| crystal | symmetry | functional | remark | result |
|---|---|---|---|---|
| rhombohedral RhNiF6 | R-3 | DFT (r2SCAN) | - | volume of the conventional unit cell (hexagonal axes, Z = 3) 281.9 Å³; volume per atom 11.75 Å³ |
| orthorhombic GaLiSb2 | Pca2_1 | r2SCAN+rVV10 | - | unit cell volume 402.4 Å³; number of atoms in the cell 16; volume per atom 25.15 Å³ |
| CoFe | Pm-3m | MACE-MPA-0 (machine-learned potential) | doubtful: the cells may differ in a second way, such as a distortion that only some of them made, so their differences needn't come from the stated change | conventional cell volume (Z = 1) 23.32 Å³ |
| tetragonal Al5Ag | P4/mmm | DFT (r2SCAN) | - | unit-cell volume (Z = 1) 96.90 Å³; volume per atom 16.15 Å³ |
| HfRuP | P-62m | DFT-PBEsol | - | unit cell volume (Z = 3) 131.8 Å³ |
| tetragonal RhCoV | I4mm | DFT (r2SCAN) | - | cell volume (6 atoms) 76.44 Å³ |
| Ti3B4N | R-3m | DFT (r2SCAN) | - | cell volume (hexagonal axes) 210.7 Å³; number of formula units Z 3; volume per atom 8.780 Å³ |
| CsTlTcFCl5 | P4mm | r2SCAN+SOC | - | cell volume 490.8 Å³; number of atoms in the cell 18; volume per atom 27.27 Å³ |
| D022 TaAl3 | I4/mmm | DFT (r2SCAN) | - | cell volume 125.1 Å³; number of atoms in the cell 8; volume per atom 15.64 Å³ |
| CsZnNiF6 | Imma | PBE+U | - | volume of the unit cell 572.0 Å³; number of atoms in the cell 36 |
| monoclinic ThZnBr6 | C2/m | HSE06+D3(BJ) | - | unit-cell volume 490.6 Å³; number of formula units Z 2 |
| cubic Ti6CSb2 | Fm-3m | PET-MAD-S 1.6 (machine-learned potential) | - | cell volume V (Z = 4) 581.0 Å³ |
| tetragonal ordered Hf0.25Ti0.75C | P4/mmm | PET-MAD-S 1.6 (machine-learned potential) | - | volume of the unit cell 86.77 Å³; number of atoms in the cell 8 |
| SrCuCrF7 | C2/c | DFT (r2SCAN) | - | unit cell volume (40 atoms) 558.8 Å³ |
| rock salt RbI | Fm-3m | DFT (r2SCAN) | - | unit cell volume (Z = 4) 405.9 Å³ |
| rhombohedral WLi3O3F3 | R3 | DFT-PBEsol | - | unit cell volume (hexagonal axes) 308.8 Å³; number of formula units Z 3 |
| hexagonal Ir9MnMo2 | P6_3/mmc | r2SCAN+rVV10 | - | cell volume (Z = 2) 339.8 Å³ |
| tetragonal NiNdSi3 | I4mm | DFT-PBEsol | - | unit cell volume (10 atoms) 158.2 Å³ |
| monoclinic TiCsSe2 | C2/c | PET-OMat-S (machine-learned potential) | - | cell volume V 600.4 Å³; number of formula units Z 4; volume per atom 37.52 Å³ |
| orthorhombic FeYC | Imma | DFT (r2SCAN) | - | conventional cell volume (12 atoms) 190.3 Å³; volume per atom 15.86 Å³ |
| ZrIrGa5 | P4/mmm | DFT (r2SCAN) | - | unit cell volume 119.1 Å³; number of formula units Z 1 |
| tetragonal InMgCuTe3 | I-42d | r2SCAN+rVV10 | - | volume of the unit cell 1487 Å³; number of atoms in the cell 48 |
| rhombohedral Al3Ag | R-3m | MACE-MPA-0 (machine-learned potential) | - | volume of the conventional unit cell (hexagonal axes, 12 atoms) 200.2 Å³; volume per atom 16.68 Å³ |
| rhombohedral LaRbSeTe | R3m | DFT-PBEsol | - | volume of the conventional unit cell (hexagonal axes, Z = 3) 433.7 Å³; volume per atom 36.14 Å³ |